[r²SCAN] Mo2PdPt3 (Pmm2): formation energy from the elements = -0.32 eV/atom
[GGA-PBEsol] Ni₆SnTe₂ (I4mm): formation energy from the elements = -0.21 eV/atom
[r²SCAN+rVV10] B₆S (R3̄m): formation energy from the elements = -0.28 eV/atom
[r²SCAN] KSn₂(PO₄)₃ (R3̄c): formation energy from the elements = -2.29 eV/atom
[r²SCAN] CaEu₂Cu₂O₆ (C2/c): formation energy from the elements = -2.27 eV/atom
[r²SCAN+U] Sm₂NiSnO₆ (P2₁/c): formation energy from the elements = -2.79 eV/atom
[HSE] powellite (calcium molybdenum oxide): formation energy from the elements = -2.59 eV/atom [expt.: formation enthalpy = -1541.4 kJ/mol (single crystal, 298 K)]
[HSE] Cs₂ZnGe₃Se₈ (P2₁2₁2₁): formation energy from the elements = -0.75 eV/atom
[r²SCAN+rVV10] LiYSnTe₃ (Imm2): formation energy from the elements = -1.08 eV/atom
[r²SCAN] ScHSe (P6̄m2): formation energy from the elements = -1.41 eV/atom
[N12] CaMgTl₂Br₃Cl₃ (P1) (remark: doubtful: it includes the strain energy of another functional's geometry): formation energy from the elements = -1.47 eV/atom
[r²SCAN] ordered WS₁.₇₅Se₀.₂₅ (Cm) (remark: doubtful: it includes the strain energy of another functional's geometry): formation energy from the elements = -0.89 eV/atom
[r²SCAN] elpasolite K₂NaInF₆: formation energy from the elements = -3.00 eV/atom
[r²SCAN+rVV10] Mn₇Ge₃ (Cmcm): formation energy from the elements = -0.17 eV/atom
[r²SCAN] Ba₃In₂WO₉ (P3̄m1): formation energy from the elements = -2.61 eV/atom
[r²SCAN] Sc₃AsS₂ (Immm): formation energy from the elements = -1.95 eV/atom
[MACE-MPA-0 (machine-learned potential)] Gd₃ScS (Pm3̄m): formation energy from the elements = -0.59 eV/atom
[r²SCAN] EuGa (C2/m): formation energy from the elements = -0.55 eV/atom
[r²SCAN] Ca₂₄Ru₅MoO₃₆ (P3̄): formation energy from the elements = -2.72 eV/atom
[r²SCAN] Sr₇Ir₄O₁₅ (P2₁): formation energy from the elements = -2.13 eV/atom
[r²SCAN] Li₄OBr₂ (I4/mmm): formation energy from the elements = -1.89 eV/atom
[r²SCAN+rVV10] RbAg₂IrCl₆ (R3̄): formation energy from the elements = -1.02 eV/atom
[r²SCAN] ScTi4Co3Pd12 (P4mm): formation energy from the elements = -0.59 eV/atom
[r²SCAN] BeSi₅C₄N₂ (P4̄m2): formation energy from the elements = -0.62 eV/atom